First-principles data

| Compound | Space group | Functional | Remark | Result |
|---|---|---|---|---|
| AgIn₅Ti₄ | P4/mmm | r²SCAN | metallic, and in good metals electrons carry most of the heat | ratio of bulk modulus to shear modulus 1.77; longitudinal sound velocity 4.58 km/s; vt 2.60 km/s; Debye velocity 2.89 km/s; θD 321 K; κL,min 0.76 W/(m K) |
| AlAs₃Mn₃ | Cm | r2SCAN+rVV10 | - | V/N 18.8 Å³ per atom |